At the DFT (r2SCAN) level, KNiO3 (space group No. 194) shows a volumetric mass density of 3.54 g/cm3, a cohesive energy of the solid of 3.80 eV/atom and a N(E_F) of 0.67 per eV per atom.

At the r2SCAN+rVV10 level, CsMg2BiH2 (space group No. 164) shows a formation enthalpy of -0.3 eV/atom.

According to r2SCAN+D4, LaMoN3 (space group R3c) has a volumetric mass density of 7.08 g/cm3 and a ΔE vs. competing phases of -65 meV atom⁻¹.

At the optB86b-vdW level, PdPtSn2 (space group No. 164) shows a formation enthalpy of -0.6 eV/atom.

At the hybrid DFT (HSE06) level, ordered AlP0.5Sb0.5 (space group No. 160) shows a computed smallest valence-to-conduction band gap at the same k-point of 1.103 eV.

At the DFT (PBEsol) level, Zr4O7Te (space group Pmm2) (+2.4% uniaxial strain along [010]) shows a computed E_gap of 0.0 eV.

At the DFT (r2SCAN) level, AgMgF3 (space group No. 167) shows a formation enthalpy of -2.8 eV/atom.

According to DFT (PBEsol), ordered Sr0.75Ca0.25 (space group No. 221) (remark: doubtful: the average over energy may be far from the value at the Fermi level itself, and can even change the other way) has a DOS within ~0.4 eV of E_F of 1.259 states/eV per atom.

According to DFT (PBE), KV2O4 (space group No. 12) has a volumetric mass density of 3.61 g/cm3, a ΔE vs. competing phases of 57 meV atom⁻¹, a cohesive energy of the solid of 5.67 eV/atom and a N(E_F) of 0.61 per eV per atom.

At the DFT (r2SCAN) level, Cs2SrTa2O7 (space group No. 15) shows a formation enthalpy of -2.9 eV/atom.

At the r2SCAN+U level, Rb2CuCrF6 (space group No. 225) shows a maximum magnetic moment on an individual atom of 2.50 μB, a magnetic polarization J of 0.00 T and an energetic preference for ferromagnetism over the lowest-lying alternative ordering of -1.2 meV per magnetic atom.

At the hybrid DFT (HSE06) level, TiGeSiO6 (space group No. 24) shows a magnetic moment of 0.0 μB/atom.